First-principles data

r2SCANh predicts that FeNiSb6 in Pn-3 has a magnetic moment per atom of 0.0 Bohr magnetons per atom.
r2SCAN+U gives AgCuF6In in C2/c, No. 15 a formation energy from the elements of -2.1 eV atom⁻¹.
r2SCAN meta-GGA predicts that AgBaCd2 in Cmcm, No. 63 has a 5d-projected local density of states at the Fermi level per eV per barium atom of 0.73, a 4d-projected local density of states at the Fermi level per eV per silver atom of 0.026 and a 4d-projected local density of states at the Fermi level per eV per cadmium atom of 0.004.
HSE06 + spin-orbit coupling gives p-type conduction in La3O6Y in Ia-3, No. 206 a Seebeck coefficient at 600 K and a carrier concentration of 1e+18 cm⁻³ of 681 μV K⁻¹, a Seebeck coefficient at 600 K and a carrier concentration of 1e+19 cm⁻³ of 483 μV K⁻¹, a Seebeck coefficient at 600 K and a carrier concentration of 1e+20 cm⁻³ of 290 μV K⁻¹ and a Seebeck coefficient at 600 K and a carrier concentration of 1e+21 cm⁻³ of 124 μV K⁻¹.
r2SCAN meta-GGA predicts that Fe2GaNi in I4/mmm, No. 139 has a principal EFG component Vzz at the Ga site of -2.42 ×10²¹ V/m², a (Vxx − Vyy)/Vzz at the Ga site of 0.00, an abs(CQ) for Ga of 9.99 MHz and a maximum gallium nuclear quadrupole resonance (NQR) frequency of 4.99 MHz.
r2SCAN+rVV10 predicts that Ba3S5Si in Pnma, No. 62 has a principal EFG component Vzz at the Si site of -0.50 ×10²¹ V/m² and a (Vxx − Vyy)/Vzz at the Si site of 0.94.
r2SCAN with HSE06's shift predicts that glassy HfO2-Al2O3 (molar ratio 85.7:14.3) (remark: a learned potential made the glass) has a calculated optical band gap Eg from the Tauc plot of 5.508 eV and a refractive index at 633 nm of 1.996.
r2SCAN meta-GGA gives RhScSi2 in Pnma, No. 62 a median phonon energy weighted by contribution to the resistivity at 77 K of 19 meV.
GW (G₀W₀@HSE06) predicts that GeC in P63/mmc (-1.2% uniaxial strain along [0001]) has a calculated band gap Eg of 1.0 eV.
r2SCAN+rVV10 predicts that a Ca(111) (Fm-3m)/CaCd2P2(0001) (P-3m1) stack (remark: this method failed a lab check: work of separation) has a work of separation W_sep of 1.60 J m-2.
rVV10 gives Co2Na7O6 in C2/c, No. 15 a formation energy from the elements of -1.4 eV atom⁻¹.
r2SCAN meta-GGA predicts that La3Rh2Y2 in C2/m, No. 12 has a calculated band gap Eg of 0.0 eV.
r2SCAN meta-GGA predicts that Co2GeNb2Si in Pmc2_1, No. 26 has a unit-cell parameter a of 3.677 Å, a unit cell dimension b of 7.059 Å, a c lattice constant of 6.263 Å, a density of 8.261 g cm⁻³, a ⟨dNN⟩ of 2.405 Å and a minimum distance from Nb to its nearest neighbors of 2.627 Å.
r2SCAN meta-GGA gives Y4SbS2 in Cmcm a ρλ along the worst axis of 61.3 ×10⁻¹⁶ Ω m².
r2SCAN meta-GGA predicts that LiAg2InCl6 in R3 has a V/N of 23 Å^3/atom.
r2SCAN meta-GGA predicts that carbon on the silicon site next to a silicon vacancy in 4H-CSi (remark: C_Si–v_Si(-4) may not be converged; C_Si–v_Si can rearrange into a lower defect; at or just beyond a band edge in HSE06) has an E(3-/4-) - E_VBM of 2.79 eV.
r2SCAN with HSE06 band edges predicts that a gallium interstitial in BaGa4O7 in Pmn2_1, No. 31 (under the most favorable growth conditions for the defect) (remark: further charges may be stable) has a formation energy in the +3 charge state with the Fermi level at the valence band maximum of -6.73 eV, a formation energy in the +2 charge state with the Fermi level at the valence band maximum of -4.45 eV, a formation energy in the +1 charge state with the Fermi level at the valence band maximum of -1.60 eV and a formation energy in the 0 charge state with the Fermi level at the valence band maximum of 2.94 eV.
r2SCAN meta-GGA predicts that GeMoZr in Pnma, No. 62 has a temperature coefficient of resistance (TCR) at room temperature of 0.37 % per K, an electrical resistivity at 77 K of 5.2 uOhm cm, an electrical resistivity ρ at room temperature of a 8 nm wire oriented along the most favourable of the three axes of 56 uOhm cm, a current-weighted electron mean free path at room temperature of 6.2 nm, a Drude scattering time τ at room temperature of 14 fs and an electronic thermal conductivity LσT at room temperature (Wiedemann–Franz) of 18 W/m·K.
HSE06 + spin-orbit coupling gives GaAs0.875P0.125/Al0.4375Ga0.5625As on GaAs(001) a conduction band step from GaAs0.875P0.125 to Al0.4375Ga0.5625As of 0.294 eV, a valence band step from Al0.4375Ga0.5625As to GaAs0.875P0.125 of 0.220 eV, a calculated band gap Eg of GaAs0.875P0.125 of 1.401 eV and a calculated band gap Eg of Al0.4375Ga0.5625As of 1.916 eV.
r2SCAN+rVV10 shifted to the HSE06 gap gives ErS8Tl4Y3 in R-3m, No. 166 a refractive index at 589 nm (E ⊥ c) of 2.70 and a RI at 589 nm (along c) of 2.81.
r2SCAN meta-GGA gives alpha-O8P2Zn3 an electron density-of-states effective mass of 0.45 m0, a NC (300 K) of 7.7e+18 per cm³, an energy separation between the two lowest conduction bands of 0.65 eV, an effective mass (holes) of 4.2 m0, a mdh* of 4.6 m0 and an effective DOS Nv (T = 300 K) of 2.5e+20 per cm³.
r2SCAN+rVV10 predicts that C12H18Cu4I4N4 in P-1, No. 2 has a calculated direct band gap with SOC of 2.76 eV.
HSE06 hybrid DFT predicts that Te vacancy in InTe in R-3m has an E(0/-) - E_VBM of 0.63 eV, an E_CBM - E(0/-) of 0.33 eV, an E(-/2-) - E_VBM of 0.70 eV and an E_CBM - E(-/2-) of 0.26 eV.
r2SCAN meta-GGA predicts that In2NiS4 in Imma, No. 74 has a u_rms(Ni) along a at 298 K of 0.093 Å, an RMS atomic displacement (Ni, b axis, 298 K) of 0.100 Å, a square root of the c-axis mean-square displacement (MSD) of Ni at 298 K of 0.093 Å, a u_rms(In) along a at 298 K of 0.100 Å, an RMS atomic displacement (In, b axis, 298 K) of 0.093 Å and a square root of the c-axis mean-square displacement (MSD) of In at 298 K of 0.095 Å.
r2SCAN meta-GGA gives C4CoO4Rb in C2/c, No. 15 a stiffness coefficient c11 of 13.1 GPa, a stiffness coefficient c12 of 8.8 GPa, a stiffness coefficient c13 of 8.3 GPa, a stiffness coefficient c22 of 16.7 GPa, a stiffness coefficient c23 of 9.4 GPa and a stiffness coefficient c33 of 13.1 GPa.
r2SCAN+rVV10 with HSE06 band edges gives NiWO4(120) (P2/c) on a CrSBr(001) (Pmmn) substrate a valence band step from CrSBr to NiWO4 of -0.78 eV and a conduction band step from CrSBr to NiWO4 of 1.38 eV.
r2SCAN+rVV10 predicts that TlAg3ZrSe4 in P-43m has an electron band mass of 0.64 m0.
r2SCAN+rVV10 predicts that Cu2Se2SnTe in Cmc2_1, No. 36 has a G-modulus of 24 GPa and a modulus of elasticity of 63 GPa.
r2SCAN meta-GGA gives an arsenic–boron divacancy in cubic AsB in F-43m, No. 216 (remark: v_As–v_B(-1) can rearrange into a lower defect; v_As–v_B can rearrange into a lower defect) an E(0/-) - E_VBM of 0.45 eV.
DFT (PBEsol) gives the (001) Au3CuIn surface in P2_1/c, No. 14 (12.5 Å slab) a work function Φ of 4.6 eV.
r2SCAN meta-GGA gives B2NdRu3 in P6/mmm, No. 191 (remark: 4f levels left out) a calculated band gap Eg of 0.0 eV.
r2SCAN meta-GGA gives BiSi2Y5 in I4/mcm, No. 140 a 4d-projected local density of states at the Fermi level per eV per yttrium atom of 0.91, a 3p-projected local density of states at the Fermi level per eV per silicon atom of 0.18, a 6s-projected local density of states at the Fermi level per eV per bismuth atom of 0.008 and a 6p-projected local density of states at the Fermi level per eV per bismuth atom of 0.070.